Computed values

r2SCAN+rVV10 gives Be2 Br2 Cs1 I4 Li1 in P1 a total magnetic moment per formula unit of 0.00 μB.
PBEsol predicts that Co4 Ni1 Pt4 Rh5 in Pm (remark: another spin order may be lower) has a total magnetic moment per formula unit of 9.90 μB.
r2SCAN predicts that Au1 Ca1 Ga1 in Pnma has a total magnetic moment per formula unit of 0.00 μB.
r2SCAN gives In18Mo2ReO36 in P-3 (remark: the magnetic order is undecided) a total magnetic moment per formula unit of 1.00 μB.
r2SCAN+rVV10 predicts that Mg2SnSb2 in P-3m1 has a total magnetic moment per formula unit of 0.00 μB.
r2SCAN+U predicts that Ba2 Mn1 O6 Ti1 in Fm3̄m has a total magnetic moment per formula unit of 0.00 μB.
PBE predicts that BaFe2O3Se in P-31m has a total magnetic moment per formula unit of 0.00 μB.
r2SCAN predicts that Cu3 S3 Y1 in Pnma has a total magnetic moment per formula unit of 0.00 μB.
PBEsol predicts that Fe1 Ni4 Pr1 in P6̄m2 (remark: another spin order may be lower) has a total magnetic moment per formula unit of 4.41 μB.
r2SCAN+U+rVV10 predicts that Ca1 Cl6 In2 Mn1 in R3̄ has a total magnetic moment per formula unit of 0.00 μB.
r2SCAN gives Ba1 Cu1 Ir1 Rh1 in R3m a total magnetic moment per formula unit of 1.0 μB.
r2SCAN gives Ca2 Hf7 O16 in R3̄ a total magnetic moment per formula unit of 0.00 μB.
vdW-DF-cx predicts that Bi26 S3 Se19 Th1 in R3 has a total magnetic moment per formula unit of 0.00 μB.
r2SCAN predicts that Co2 K3 O4 in Cmcm (remark: another spin order may be lower) has a total magnetic moment per formula unit of 3.00 μB.
PBEsol+SOC gives Ti2CoAl3 in Cmmm (remark: another spin order may be lower) a total magnetic moment per formula unit of 0.98 μB.
r2SCAN predicts that Heusler HoPd₂Pb (remark: 4f moments left out) has a total magnetic moment per formula unit of 0.00 μB.
PBE gives cubic perovskite SrCoO3 in Pm-3m a total magnetic moment per formula unit of 2.47 μB.
r2SCAN predicts that Cr1 Ge1 Ni6 in P4/mmm (remark: another spin order may be lower) has a total magnetic moment per formula unit of 2.46 μB.
r2SCAN+U predicts that La1 O15 Sr4 Ti5 in C2/m has a total magnetic moment per formula unit of 0.93 μB.
PBEsol gives Mn4Fe3RuNi4Ga4 in P-43m (remark: another spin order may be lower) a total magnetic moment per formula unit of 16.09 μB.
r2SCAN gives Al2 Hf6 Pt1 in P6̄2m a total magnetic moment per formula unit of 0.00 μB.
r2SCAN+rVV10 gives Cs2 F5 O2 Pa1 in P1 a total magnetic moment per formula unit of 0.00 μB.
PBEsol gives Ti1 W7 in Im3̄m a total magnetic moment per formula unit of 0.00 μB.
r2SCAN+rVV10 gives moncheite (PtTe₂) a total magnetic moment per formula unit of 0.00 μB.